[r2SCAN] Sc₆RuPd₅ (Cmmm): average atomic basin volume of scandium from Bader analysis = 10.7 Å^3, average atomic basin volume of ruthenium from Bader analysis = 25.2 Å^3, average atomic basin volume of palladium from Bader analysis = 24.2 Å^3
[r2SCAN] NaLiTi3(CN2)3N2 (Cm): largest local moment = 0.46 μ_B, net magnetization = 0.13 T, absolute DOS spin polarization at EF = 100 %, energy gain of the FM state over the most stable alternative spin configuration = 6 meV per magnetic atom
[BEEF-vdW] TaCo₃S₄ (P4̄3m) (remark: not the ground state; doubtful: the cells may be in different spin or electronic states, so their differences needn't come from the stated change): lowest optical phonon frequency at Γ (imaginary shown as negative) = 91.84 cm-1
[HSE06] CuAu-type InGaAs₂, sulfur-silicon pair (SAs–SiGa), modeled as an ordered alloy: total magnetisation (charge state +2) = 0 μ_B